K2Mn2F7 (Imma) was studied in PBE+U (remark: another spin order may be lower), where its net moment m per formula unit equals 9.00 Bohr magnetons. Ti3VO6 (R-3) was studied in DFT (r2SCAN), where its net moment m per formula unit equals 1.0 Bohr magnetons. Within DFT (r2SCAN), SrAgIO6 (P312) is found to have a net moment m per formula unit of 0.00 Bohr magnetons. Ti2Ge2O7 (C2/m) was studied in DFT-LDA, where its net moment m per formula unit equals 0.00 Bohr magnetons. KNa5Bi2 (I41/amd) was studied in r²SCAN+rVV10, where its net moment m per formula unit equals 0.00 Bohr magnetons. CdSb2O6 (Pnma) was studied in r²SCAN+rVV10, where its net moment m per formula unit equals 0.00 Bohr magnetons. Within HSE03, half-Heusler TbNiSb (remark: other calculations of this phase find no net moment) is found to have a net moment m per formula unit of 6.00 Bohr magnetons. Within r²SCAN+rVV10, CsVO3 (Pbcm) is found to have a net moment m per formula unit of 0.00 Bohr magnetons. Within r²SCAN+rVV10, C9H10CeNO12 (P-1) is found to have a net moment m per formula unit of 0.00 Bohr magnetons. Bi2O3 (Pa-3) was studied in DFT (r2SCAN), where its net moment m per formula unit equals 0.00 Bohr magnetons. SmAg2Zn (C2/c) was studied in DFT (r2SCAN) (remark: another spin order may be lower), where its net moment m per formula unit equals 5.97 Bohr magnetons. Within r²SCAN+rVV10, Li2ZnSnO4 (I-4) is found to have a net moment m per formula unit of 0.00 Bohr magnetons. Within PBEsol+SOC, Tl2Mn3Se4 (Fmmm) (remark: not the ground state) is found to have a net moment m per formula unit of 9.18 Bohr magnetons. Within DFT (PBE), TlAgTe (P63/mmc) is found to have a net moment m per formula unit of 0.00 Bohr magnetons. Within DFT (r2SCAN), TaMoB2 (Amm2) is found to have a net moment m per formula unit of 0.00 Bohr magnetons. Ta3Nb2O11ClF (Cmcm) was studied in r²SCAN+D4, where its net moment m per formula unit equals 0.00 Bohr magnetons.